DFT results

tetragonal GaNaS2 [I-42d] was studied in DFT (r2SCAN), where its unit cell volume (16 atoms) equals 364.0 Å³.